Simulation summary

compound, space group, system, method, lattice thermal conductivity [W/mK], lattice thermal conductivity without isotope scattering [W/mK], κ_lat (grain size 100 nm) [W/mK], lattice thermal diffusivity (D_lat) [mm²/s], isochoric heat capacity Cv [MJ/(m³ K)], Cv-weighted anharmonic phonon linewidth as % of frequency
Cu2GaAlTe4, I-42m, temperature: 600 K, r2SCAN+rVV10, 5.4, 5.4, 2.9, 3.5, 1.52, 2.9
LiRhS2, P-3m1, temperature: 300 K, r2SCAN, 10, 10, 7.6, 4.4, 2.33, 2.3